| compound | symmetry | method | result |
|---|---|---|---|
| tetragonal PbLa$_{2}$Te$_{4}$ | #122 | r²SCAN+rVV10 | unit cell volume (28 atoms) 921.2 Å³ |
| rhombohedral AlGaO$_{3}$ | #161 | LDA | unit cell volume (hexagonal axes, Z = 6) 266.7 Å³ |
| triclinic Cu$_{2}$HgBrCl$_{2}$I | #1 | HSE06 | unit cell volume 199.9 Å³; number of formula units Z 1 |
| trigonal MgPb$_{3}$Sn$_{2}$S$_{6}$ | #156 | HSE06 | unit cell volume (Z = 1) 292.5 Å³ |
| tetragonal SrCaTi$_{2}$O$_{6}$ | #121 | optB88-vdW | unit cell volume (20 atoms) 235.6 Å³ |
| orthorhombic RuW$_{2}$C$_{2}$N | #38 | PET-OMAD-S (machine-learned potential) | unit cell volume 120.8 Å³; number of atoms in the cell 12; volume per atom 10.06 Å³ |
| monoclinic AlNSBr$_{3}$ | #14 | r²SCAN+rVV10 | unit cell volume (24 atoms) 644.9 Å³ |
| orthorhombic AgAlSeTe | #24 | GGA-PBEsol | unit cell volume 430.0 Å³; number of formula units Z 4 |
| cubic Li$_{6}$MnCl$_{8}$ | #225 | MACE-MPA-0 (machine-learned potential) | unit cell volume 1133 Å³; number of formula units Z 4 |
| cubic Y$_{3}$MgO | #221 | r²SCAN | unit cell volume 113.0 Å³; number of formula units Z 1 |
| hexagonal Ce$_{2}$O$_{3}$ | - | AM05 | unit cell volume (Z = 1) 74.25 Å³; volume per atom 14.85 Å³ |
| tetragonal LaRuPdGe$_{2}$ | #119 | r²SCAN | unit cell volume (Z = 2) 189.8 Å³; volume per atom 18.98 Å³ |